DFT (r2SCAN) run on Cs2KInH4 (Cm) finished: mean distance from the H site to its first shell of neighbours = 2.629 Å